* Ca2PdNiZn (Imm2): PBEsol B_0 69 GPa
* Al3IrLa3Si2 (#189): r2SCAN E_f -0.8 eV atom⁻¹
* Hf0.938V0.062O2 (#14), random-alloy phase: r2SCAN mixing energy per atom (ΔE_mix) 12.9 meV atom⁻¹, ΔH_mix/[x(1 − x)] 0.658 eV per shared site, net spin magnetization 0.02 μB/atom, density 9.82 g/cc, deviation from Vegard's law, (V − V_Vegard)/V_Vegard 0.4 %
* In4BiTe3 (#139): r²SCAN+rVV10 mean Bader effective charge Q_B of Bi -0.36 e, mean Bader effective charge Q_B of In 0.61 e, mean Bader effective charge Q_B of Te -0.69 e
* AuRb5OBr2 (#63): r²SCAN+rVV10 E above hull 67 meV atom⁻¹, cohesive energy 2.79 eV atom⁻¹, density 4.29 g/cc, DFT+SOC formation energy -1.245 eV atom⁻¹
* Ba2H3Cl (#164): r2SCAN static relative permittivity 11
* V4C2P (#63): r2SCAN V–C nearest-neighbor distance 1.99 Å, V–P nearest-neighbor distance 2.32 Å
* Ir9RhNb2 (#123): r2SCAN calculated band gap 0.0 eV
* FeTaP (#62), holes: HSE06 with spin–orbit coupling Seebeck coefficient at 300 K and a carrier concentration of 1e+18 cm⁻³ -4 uV/K, Seebeck coefficient at 300 K and a carrier concentration of 1e+19 cm⁻³ -4 uV/K, Seebeck coefficient at 300 K and a carrier concentration of 1e+20 cm⁻³ -4 uV/K, Seebeck coefficient at 300 K and a carrier concentration of 1e+21 cm⁻³ -5 uV/K
* Co3Ti2Sc (#123), Co_Ti^{0}, calculated in a cell of 24 atoms: r2SCAN (remark: doubtful) DOS near E_F (about ±0.4 eV) 0.510 states/eV per atom, spin polarization ratio near the Fermi energy 33.03 %, total spin magnetic moment of the cell 11.03 μ_B, maximum site-projected spin moment 2.102 μ_B
* Pd3Zr7 (#186): r2SCAN real part of the dielectric function at 633 nm -4.6, optical dielectric constant (imaginary part, 633 nm) 21
* Ga2Pt4Ni3 (#12): r2SCAN mean-field transition temperature T_MF 166 K, Weiss temperature 147 K, spin-wave bandwidth 313 meV